Computed values

## Pm-3m PbTiO3(100)/Cmc21 Bi2SiO5(100) junction
r2SCAN+rVV10 results
shortest distance across: 1.96 Å
interface dipole: 1.25 eV